Simulation summary

Formula & Symmetry & Functional & Remark & Result & experiment \\
\hline
Fr$_{2}$LiPmI$_{6}$ & Fm-3m & r²SCAN+rVV10 & 4f levels left out & E$_{hull}$ 0.0 meV per atom; crystallographic density D$_{x}$ 5.21 g/cm^3; formation energy with SOC -1.637 eV/atom & - \\
ZnCrP$_{2}$O$_{7}$ & P-1 & r²SCAN+U & - & E$_{hull}$ 28 meV per atom; crystallographic density D$_{x}$ 3.96 g/cm^3 & - \\
AcCuS$_{2}$ & P2$_{1}$/c & r²SCAN & - & E$_{hull}$ 17 meV per atom; E$_{coh}$ per atom 5.02 eV/atom; crystallographic density D$_{x}$ 6.19 g/cm^3; formation energy with SOC -1.685 eV/atom & - \\
lithium ozonide & Imm2 & r²SCAN & - & E$_{hull}$ 118 meV per atom; E$_{coh}$ per atom 3.18 eV/atom; crystallographic density D$_{x}$ 2.35 g/cm^3 & - \\
fluorite calcium difluoride & - & r²SCAN & - & E$_{hull}$ 0.0 meV per atom; E$_{coh}$ per atom 5.53 eV/atom; crystallographic density D$_{x}$ 3.22 g/cm^3 & cohesive energy = 372.6 kcal/mol, density = 3.18 g/cm³ (natural) \\
fergusonite neodymium orthoniobate & - & r²SCAN & 4f levels left out & E$_{hull}$ 0.0 meV per atom; crystallographic density D$_{x}$ 6.22 g/cm^3 & - \\
Na$_{2}$LiOCl & P4/mmm & r²SCAN & - & E$_{hull}$ 53 meV per atom; E$_{coh}$ per atom 3.36 eV/atom; crystallographic density D$_{x}$ 2.23 g/cm^3 & - \\
calcium silicon nitride & Cmce & r²SCAN & - & E$_{hull}$ 67 meV per atom; E$_{coh}$ per atom 5.46 eV/atom; crystallographic density D$_{x}$ 3.18 g/cm^3 & - \\